- LaCu2Ga3 (space group P6/mmm): HSE06 hybrid DFT lowest zone-center optical phonon frequency (negative if imaginary) 82.64 cm-1
- MnCu2Zn6 (space group #12): r2SCAN meta-GGA (remark: not the ground state) lowest zone-center optical phonon frequency (negative if imaginary) 109.2 cm-1
- Ba2ScO3 (space group #71), +1.5% [001] uniaxial strain: GGA-PBEsol lowest zone-center optical phonon frequency (negative if imaginary) 82.10 cm-1
- Ga7P3As4 (space group #160): GGA-PBEsol lowest zone-center optical phonon frequency (negative if imaginary) 37.30 cm-1
- TiV4W (space group #216): GGA-PBEsol lowest zone-center optical phonon frequency (negative if imaginary) 158.9 cm-1
- Yb6LuScO2 (space group Fm-3m): GGA-PBEsol lowest zone-center optical phonon frequency (negative if imaginary) 49.90 cm-1
- chalcopyrite AgAlS2 (space group #122), -1.2% isotropic strain within the (110) plane: GGA-PBEsol lowest zone-center optical phonon frequency (negative if imaginary) 30.36 cm-1
- NbAuAl2 (space group #123): HSE06 hybrid DFT lowest zone-center optical phonon frequency (negative if imaginary) 54.68 cm-1
- ordered Hg0.2Cd0.8Se0.4Te0.6 (space group #160): MACE-MPA-0+D3(BJ) (machine-learned potential) lowest zone-center optical phonon frequency (negative if imaginary) 17.22 cm-1
- SrBaSi (space group #131): r2SCAN meta-GGA lowest zone-center optical phonon frequency (negative if imaginary) 32.67 cm-1
- HfMo2C3 (space group #164): SevenNet-l3i5 (machine-learned potential) lowest zone-center optical phonon frequency (negative if imaginary) 84.87 cm-1
- ZrSnS2Se2 (space group Imm2): PET-OMAD-S (machine-learned potential) lowest zone-center optical phonon frequency (negative if imaginary) 27.57 cm-1, mean phonon thermal conductivity κph at a temperature of 300 K 1.885 W m-1 K-1, average lattice thermal conductivity of the isotopically pure crystal at 300 K 1.895 W m-1 K-1
- LiCuSc2Se4 (space group I-42m): GGA-PBEsol lowest zone-center optical phonon frequency (negative if imaginary) 50.40 cm-1, average high-frequency dielectric constant 7.061, orientationally averaged refractive index in the long-wavelength limit 2.657
- SbO2IF8 (space group P21/c), at 2 GPa: rVV10 lowest zone-center optical phonon frequency (negative if imaginary) 49.33 cm-1
- CaBeF4 (space group #88), +1.8% [110]/[001] shear strain: r2SCAN meta-GGA lowest zone-center optical phonon frequency (negative if imaginary) 141.3 cm-1, average high-frequency dielectric constant 2.137, orientationally averaged refractive index in the long-wavelength limit 1.462; vs experiment: unstrained CaBeF4 (I41/amd): refractive index = 1.388 (at 589 nm, least principal value)
- Sc2ZnGeO6 (space group #146), +3.6% [11-20]/[1-100] shear strain: r2SCAN meta-GGA lowest zone-center optical phonon frequency (negative if imaginary) 106.3 cm-1, average high-frequency dielectric constant 4.283, orientationally averaged refractive index in the long-wavelength limit 2.070
- In7P2As2Sb3 (space group R3m), +2.4% uniaxial strain along [0001], other dimensions held: PET-OMat-S (machine-learned potential) lowest zone-center optical phonon frequency (negative if imaginary) 22.16 cm-1
- Ge7C (space group Pm): MACE-MPA-0 (machine-learned potential) lowest zone-center optical phonon frequency (negative if imaginary) 68.47 cm-1
- Ta2MoW3 (space group Cmmm): GGA-PBEsol lowest zone-center optical phonon frequency (negative if imaginary) 62.40 cm-1, total EPC strength λ 0.233, conduction-electron mean free path at 300 K 18.72 nm
- HfRhCo4 (space group #216): GGA-PBEsol lowest zone-center optical phonon frequency (negative if imaginary) 140.2 cm-1
- Si3Se4 (space group #12): PET-OMAD-S (machine-learned potential) lowest zone-center optical phonon frequency (negative if imaginary) 88.70 cm-1
- W2SO5 (space group P4mm), +1.5% biaxial strain in the (110) plane: GGA-PBEsol (remark: doubtful: it relaxed to a cell whose proportions differ from the given one's by over 8%) lowest zone-center optical phonon frequency (negative if imaginary) -105.3 cm-1
- Au2ZnSnS4 (space group #121): r2SCAN meta-GGA lowest zone-center optical phonon frequency (negative if imaginary) -50.76 cm-1
- TiCu2Al (space group Fm-3m), -1.6% biaxial strain in the (001) plane: HISS lowest zone-center optical phonon frequency (negative if imaginary) 152.7 cm-1